Simulation summary

formula, space group, system, method, remark, result
hexagonal BaSi2 (barium disilicide), P6/mmm, "(11-20) in-plane biaxial strain of -3%, no out-of-plane cell relaxation", hybrid DFT (HSE06), doubtful, strain energy E_s 18.50 meV per atom
monoclinic OsO3F2 (osmium trioxide difluoride), P21/c, -, r2SCAN+rVV10, -, phonon cutoff frequency 1036 cm⁻¹; highest zone-center longitudinal optical phonon frequency 1036 cm⁻¹; phonon band centre 397 cm⁻¹; equivalent Debye temperature for the first phonon frequency moment 762 K; widest phononic band gap 331 cm⁻¹; phonon zero-point energy E_ZP 73.8 meV per atom
hexagonal KNbS2, P63/mmc, mobile holes (h⁺), HSE06 with spin–orbit coupling, -, Seebeck coefficient at 300 K and a carrier concentration of 1e+18 cm⁻³ 409 μV K⁻¹; Seebeck coefficient at 300 K and a carrier concentration of 1e+19 cm⁻³ 218 μV K⁻¹; Seebeck coefficient at 300 K and a carrier concentration of 1e+21 cm⁻³ 42 μV K⁻¹
ScTaCoRu, F-43m, -, DFT (r2SCAN), -, avg. Bader charge (Sc) 1.53 e; avg. Bader charge (Ta) 0.94 e; avg. Bader charge (Co) -0.78 e; avg. Bader charge (Ru) -1.69 e
cubic NiSnTh, F-43m, "Sn 3d, reference: white tin, in space group 141", DFT (r2SCAN), -, binding energy E_B (E_VBM = 0) 484.14 eV; XPS chemical shift -0.76 eV; core-level shift in the initial-state approximation -1.01 eV; screening contribution to the core-level shift 0.26 eV
monoclinic Er3NdS6, P21/m, temp. 300 K, DFT (r2SCAN), -, a-axis phonon thermal conductivity κ_ph 2.5 W/m·K; lattice thermal conductivity along the b axis 4.5 W/m·K; phonon thermal conductivity parallel to c 3.5 W/m·K
monoclinic AgGeS2Se, C2/m, "(0 0 1) surface, S-terminated, with Ge beneath", r2SCAN+rVV10, -, surface energy σ 0.15 J m⁻²
tetragonal BaGe2Zn6, P4/mmm, -, DFT (r2SCAN), -, DOS at E_F 0.22 per eV per atom